MgHgSeS (space group R3m) by r2SCAN+rVV10 → unit-cell volume (hexagonal axes, 12 atoms) 307.9 Å³